Within r2SCANh, NaCuSe (P63/mmc, #194) is found to have a calculated minimum direct energy gap of 1.197 eV. InNbO3 (R-3, #148) was studied in DFT (r2SCAN), where its Fröhlich coupling constant α for electrons equals 2.62, its electron polaron binding energy Ep equals 138 meV, its electron polaron effective mass equals 2.2 m_0, its Fröhlich electron-phonon coupling parameter for holes equals 1.70, its binding energy of the hole polaron equals 88 meV and its polaron-renormalised hole mass equals 0.77 m_0. NbAu (P21/m, #11) was studied in BEEF-vdW, where its atomic volume equals 18 Å³/atom. Within DFT (r2SCAN), Ag2CrV2S6 (C2/m) is found to have a principal EFG component Vzz at the V site of -4.69 ×10²¹ V/m², an EFG asymmetry parameter η at the V site of 0.79, a magnitude of the V quadrupole coupling constant of 5.90 MHz and a frequency of the uppermost V NQR line of 1.18 MHz.